Simulation summary

compound, symmetry, system, method, remark, result
Co3 O6 Y1, C2/m, "fluorine at the oxygen position, Wyckoff position 8j (0.23, 0.33, 0.69)", r²SCAN with HSE06 band edges, further charges may be stable, zero phonon line (hole capture at charge 0) 2.56 eV; relaxation energy (hole capture at charge 0) 0.67 eV; mean phonon energy (hole capture at charge 0) 46 meV; lower bound on the Huang Rhys factor (hole capture at charge 0) 14.6; classical barrier to nonradiative capture (hole capture at charge 0) 1.32 eV; emission peak if radiative (hole capture at charge 0) 1.89 eV
Ba3 F10 Hf1, Cmcm, "potassium at the barium position, 4c lattice site at (0, 0.11, 0.25) in reduced coordinates", r²SCAN with HSE06 band edges, further charges may be stable, zero phonon line (electron capture at charge 0) 6.38 eV; relaxation energy (electron capture at charge 0) 3.09 eV; mean phonon energy (electron capture at charge 0) 44 meV; lower bound on the Huang Rhys factor (electron capture at charge 0) 70.9; classical barrier to nonradiative capture (electron capture at charge 0) 0.88 eV; emission peak if radiative (electron capture at charge 0) 3.30 eV
Al1 As1 S1 Zn1, R3m, fluorine at the sulfur position, r²SCAN with HSE06 band edges, -, zero phonon line (hole capture at charge -1) 1.23 eV; relaxation energy (hole capture at charge -1) 0.73 eV; mean phonon energy (hole capture at charge -1) 21 meV; classical barrier to nonradiative capture (hole capture at charge -1) 0.09 eV; emission peak if radiative (hole capture at charge -1) 0.50 eV; emission width at 300 K (hole capture at charge -1) 0.47 eV
BaMg(CO3)2, R-3c, Li on Mg's site, r²SCAN with HSE06 band edges, further charges may be stable, zero phonon line (electron capture at charge 0) 4.96 eV; relaxation energy (electron capture at charge 0) 1.41 eV; mean phonon energy (electron capture at charge 0) 76 meV; classical barrier to nonradiative capture (electron capture at charge 0) 2.24 eV; emission peak if radiative (electron capture at charge 0) 3.55 eV; emission width at 300 K (electron capture at charge 0) 0.81 eV
chalcopyrite CdGeP2, -, phosphorus vacancy defect, r²SCAN with HSE06 band edges, -, zero phonon line (electron capture at charge 0) 0.96 eV; relaxation energy (electron capture at charge 0) 0.31 eV; mean phonon energy (electron capture at charge 0) 21 meV; classical barrier to nonradiative capture (electron capture at charge 0) 0.33 eV; emission peak if radiative (electron capture at charge 0) 0.65 eV; emission width at 300 K (electron capture at charge 0) 0.31 eV
In2 S2 Se2 Zn1, P1, "indium vacancy defect, on the 1a site, fractional coordinates 0.5, 0.49, 0.0", r²SCAN+rVV10 with HSE06 band edges, -, zero phonon line (hole capture at charge 0) 1.41 eV; relaxation energy (hole capture at charge 0) 1.16 eV
NaBa4Sb3O12, Im-3m, K on Ba's site, r²SCAN with HSE06 band edges, further charges may be stable, zero phonon line (electron capture at charge 0) 2.88 eV; relaxation energy (electron capture at charge 0) 0.98 eV; mean phonon energy (electron capture at charge 0) 57 meV; lower bound on the Huang Rhys factor (electron capture at charge 0) 17.3; classical barrier to nonradiative capture (electron capture at charge 0) 0.91 eV; emission peak if radiative (electron capture at charge 0) 1.90 eV
As3 Ge3 Rb1, Pnma, "germanium vacancy defect, 4c lattice site at (0.41, 0.25, 0.74) in reduced coordinates", r²SCAN+rVV10 with HSE06 band edges, further charges may be stable, zero phonon line (hole capture at charge -1) 0.63 eV; relaxation energy (hole capture at charge -1) 0.27 eV; mean phonon energy (hole capture at charge -1) 12 meV; lower bound on the Huang Rhys factor (hole capture at charge -1) 21.9; classical barrier to nonradiative capture (hole capture at charge -1) 0.12 eV; emission peak if radiative (hole capture at charge -1) 0.37 eV
In(SeO3)(OH), P-1, "O vacancy, site 2i at 0.14 0.16 0.71", r²SCAN with HSE06 band edges, further charges may be stable, zero phonon line (electron capture at charge +1) 2.75 eV; relaxation energy (electron capture at charge +1) 0.98 eV; mean phonon energy (electron capture at charge +1) 72 meV; classical barrier to nonradiative capture (electron capture at charge +1) 0.81 eV; emission peak if radiative (electron capture at charge +1) 1.78 eV; emission width at 300 K (electron capture at charge +1) 0.67 eV
antifluorite K2PtCl6, Fm-3m, interstitial hydrogen atom, r²SCAN+rVV10 with HSE06 band edges, -, zero phonon line (hole capture at charge 0) 1.99 eV; relaxation energy (hole capture at charge 0) 1.02 eV; mean phonon energy (hole capture at charge 0) 38 meV; classical barrier to nonradiative capture (hole capture at charge 0) 0.23 eV; emission peak if radiative (hole capture at charge 0) 0.97 eV; emission width at 300 K (hole capture at charge 0) 0.59 eV
As1 S1, Pbcn, "bromine at the sulfur position, 8d site (0.13, 0.12, 0.45)", r²SCAN+rVV10 with HSE06 band edges, -, zero phonon line (hole capture at charge 0) 0.92 eV; relaxation energy (hole capture at charge 0) 0.46 eV; mean phonon energy (hole capture at charge 0) 13 meV; lower bound on the Huang Rhys factor (hole capture at charge 0) 34.5; classical barrier to nonradiative capture (hole capture at charge 0) 0.11 eV; emission peak if radiative (hole capture at charge 0) 0.46 eV
GeTa2O6, Cc, "F on O's site, site 4a at 0.42 0.42 0.08", r²SCAN with HSE06 band edges, further charges may be stable, zero phonon line (hole capture at charge 0) 2.85 eV; relaxation energy (hole capture at charge 0) 0.63 eV; mean phonon energy (hole capture at charge 0) 87 meV; lower bound on the Huang Rhys factor (hole capture at charge 0) 7.3; classical barrier to nonradiative capture (hole capture at charge 0) 1.93 eV; emission peak if radiative (hole capture at charge 0) 2.21 eV
Cd2 Mg1 Te3, Cc, "cadmium vacancy defect, on the 4a site, fractional coordinates 0.0, 0.25, 0.5", r²SCAN+rVV10 with HSE06 band edges, further charges may be stable, zero phonon line (electron capture at charge -1) 1.15 eV; relaxation energy (electron capture at charge -1) 0.28 eV; mean phonon energy (electron capture at charge -1) 16 meV; lower bound on the Huang Rhys factor (electron capture at charge -1) 17.3; classical barrier to nonradiative capture (electron capture at charge -1) 0.68 eV; emission peak if radiative (electron capture at charge -1) 0.87 eV
argutite (GeO2), -, sulfur at the oxygen position, r²SCAN with HSE06 band edges, further charges may be stable, zero phonon line (electron capture at charge +1) 2.21 eV; relaxation energy (electron capture at charge +1) 0.87 eV; mean phonon energy (electron capture at charge +1) 75 meV; emission peak if radiative (electron capture at charge +1) 1.33 eV
C18H18Br2N2, P2_1/c, sulfur at the nitrogen position, r²SCAN+rVV10 with HSE06 band edges, "Its formation energy is below zero at every Fermi level, so either the crystal takes up this defect in bulk, or a competing phase that would limit it isn't listed", zero phonon line (electron capture at charge +1) 2.78 eV; relaxation energy (electron capture at charge +1) 0.24 eV; mean phonon energy (electron capture at charge +1) 76 meV; emission peak if radiative (electron capture at charge +1) 2.54 eV; emission width at 300 K (electron capture at charge +1) 0.33 eV
brownmillerite Sr2ScGaO5, -, magnesium at the scandium position, r²SCAN with HSE06 band edges, further charges may be stable, zero phonon line (electron capture at charge 0) 3.52 eV; relaxation energy (electron capture at charge 0) 1.21 eV; mean phonon energy (electron capture at charge 0) 57 meV; lower bound on the Huang Rhys factor (electron capture at charge 0) 21.2; classical barrier to nonradiative capture (electron capture at charge 0) 1.09 eV; emission peak if radiative (electron capture at charge 0) 2.30 eV
C15H10Cl2O, P-1, "hydrogen vacancy defect, 2i position, fractional coordinates 0.39, 0.85, 0.26", r²SCAN+rVV10 with HSE06 band edges, further charges may be stable, zero phonon line (electron capture at charge +1) 2.16 eV; relaxation energy (electron capture at charge +1) 0.29 eV; mean phonon energy (electron capture at charge +1) 85 meV; emission peak if radiative (electron capture at charge +1) 1.87 eV; emission width at 300 K (electron capture at charge +1) 0.38 eV
YAG (Y3Al5O12), Ia-3d, W on Y's site, DFT-HSE06, -, zero phonon line (electron capture at charge +2) 3.46 eV; relaxation energy (electron capture at charge +2) 1.34 eV; mean phonon energy (electron capture at charge +2) 73 meV; lower bound on the Huang Rhys factor (electron capture at charge +2) 18.5; classical barrier to nonradiative capture (electron capture at charge +2) 0.83 eV; emission peak if radiative (electron capture at charge +2) 2.11 eV
Bi3Al5O12, Ia-3d, "Bi on Al's site, site 16a at 0 0 0", r²SCAN with HSE06 band edges, further charges may be stable, zero phonon line (electron capture at charge +2) 2.92 eV; relaxation energy (electron capture at charge +2) 1.33 eV; mean phonon energy (electron capture at charge +2) 82 meV; lower bound on the Huang Rhys factor (electron capture at charge +2) 16.1
CaIrO3-type MgGeO3, -, germanium-on-magnesium antisite, r²SCAN with HSE06 band edges, further charges may be stable, zero phonon line (hole capture at charge 0) 2.89 eV; relaxation energy (hole capture at charge 0) 1.12 eV; mean phonon energy (hole capture at charge 0) 70 meV; lower bound on the Huang Rhys factor (hole capture at charge 0) 16.0; classical barrier to nonradiative capture (hole capture at charge 0) 0.70 eV; emission peak if radiative (hole capture at charge 0) 1.77 eV
Bi4Se3S3, Pmc21, "Se on Bi's site, site 2b at 0.5 0.21 0.65", r²SCAN+rVV10 with HSE06 band edges, -, zero phonon line (hole capture at charge -1) 0.93 eV; classical barrier to nonradiative capture (hole capture at charge -1) 0.02 eV
orpiment (As2S3), P21/c, interstitial H, r²SCAN+rVV10 with HSE06 band edges, -, zero phonon line (electron capture at charge 0) 1.40 eV; relaxation energy (electron capture at charge 0) 0.55 eV; mean phonon energy (electron capture at charge 0) 46 meV; lower bound on the Huang Rhys factor (electron capture at charge 0) 12.1; classical barrier to nonradiative capture (electron capture at charge 0) 0.33 eV; emission peak if radiative (electron capture at charge 0) 0.85 eV
Hf1 O2, Pca2_1, nickel at the hafnium position, DFT-HSE06, -, zero phonon line (electron capture at charge -1) 4.81 eV; relaxation energy (electron capture at charge -1) 1.23 eV; mean phonon energy (electron capture at charge -1) 68 meV; lower bound on the Huang Rhys factor (electron capture at charge -1) 18.1; classical barrier to nonradiative capture (electron capture at charge -1) 2.59 eV; emission peak if radiative (electron capture at charge -1) 3.57 eV
hexagonal InGaO3, -, magnesium at the indium position, r²SCAN with HSE06 band edges, -, zero phonon line (electron capture at charge 0) 2.33 eV; relaxation energy (electron capture at charge 0) 1.03 eV; mean phonon energy (electron capture at charge 0) 52 meV; lower bound on the Huang Rhys factor (electron capture at charge 0) 19.7; classical barrier to nonradiative capture (electron capture at charge 0) 0.41 eV; emission peak if radiative (electron capture at charge 0) 1.30 eV
In1 Se3 Si1, C2/m, interstitial hydrogen atom, r²SCAN+rVV10 with HSE06 band edges, -, zero phonon line (electron capture at charge 0) 0.99 eV; relaxation energy (electron capture at charge 0) 0.76 eV
Ba2 F1 In1 O3, P4/nmm, "indium-on-barium antisite, 2c lattice site at (0.25, 0.25, 0.38) in reduced coordinates", r²SCAN with HSE06 band edges, further charges may be stable, zero phonon line (hole capture at charge -1) 2.06 eV; relaxation energy (hole capture at charge -1) 1.25 eV; mean phonon energy (hole capture at charge -1) 38 meV; lower bound on the Huang Rhys factor (hole capture at charge -1) 33.2; classical barrier to nonradiative capture (hole capture at charge -1) 0.13 eV; emission peak if radiative (hole capture at charge -1) 0.80 eV
B1 Ga7 N8, Cm, "gallium vacancy defect, 4b site (0.34, 0.24, 0.17)", DFT-HSE06, -, zero phonon line (electron capture at charge +1) 1.78 eV; relaxation energy (electron capture at charge +1) 0.96 eV; mean phonon energy (electron capture at charge +1) 137 meV; lower bound on the Huang Rhys factor (electron capture at charge +1) 7.0; classical barrier to nonradiative capture (electron capture at charge +1) 0.18 eV
C3 N6 Sc2, R-3c, silicon at the nitrogen position, r²SCAN with HSE06 band edges, further charges may be stable, zero phonon line (hole capture at charge -1) 2.92 eV; relaxation energy (hole capture at charge -1) 0.61 eV; mean phonon energy (hole capture at charge -1) 89 meV; lower bound on the Huang Rhys factor (hole capture at charge -1) 6.8; classical barrier to nonradiative capture (hole capture at charge -1) 2.18 eV; emission peak if radiative (hole capture at charge -1) 2.31 eV
Br6 K2 Se1, P4/mnc, interstitial hydrogen atom, r²SCAN+rVV10 with HSE06 band edges, -, zero phonon line (hole capture at charge 0) 1.35 eV; relaxation energy (hole capture at charge 0) 0.86 eV; mean phonon energy (hole capture at charge 0) 19 meV; lower bound on the Huang Rhys factor (hole capture at charge 0) 45.3; classical barrier to nonradiative capture (hole capture at charge 0) 0.07 eV
Ga2 In1 Te3, C2/m, "bromine at the tellurium position, 4i position, fractional coordinates 0.47, 0, 0.68", r²SCAN+rVV10 with HSE06 band edges, -, zero phonon line (electron capture at charge 0) 0.90 eV; relaxation energy (electron capture at charge 0) 0.44 eV; mean phonon energy (electron capture at charge 0) 12 meV; lower bound on the Huang Rhys factor (electron capture at charge 0) 37.3; classical barrier to nonradiative capture (electron capture at charge 0) 0.13 eV; emission peak if radiative (electron capture at charge 0) 0.47 eV
Cd2 K3 O6 Sb1, C2/m, "oxygen vacancy defect, 4i position, fractional coordinates 0.27, 0, 0.69", r²SCAN with HSE06 band edges, further charges may be stable, zero phonon line (hole capture at charge +1) 1.91 eV; relaxation energy (hole capture at charge +1) 1.07 eV; mean phonon energy (hole capture at charge +1) 44 meV; lower bound on the Huang Rhys factor (hole capture at charge +1) 24.3; classical barrier to nonradiative capture (hole capture at charge +1) 0.16 eV; emission peak if radiative (hole capture at charge +1) 0.84 eV
Pr2(HPO3)3·H2O, P2_1/c, oxygen self-interstitial, r²SCAN with HSE06 band edges, -, zero phonon line (hole capture at charge -2) 4.05 eV; relaxation energy (hole capture at charge -2) 1.76 eV; emission peak if radiative (hole capture at charge -2) 2.30 eV; emission width at 300 K (hole capture at charge -2) 0.81 eV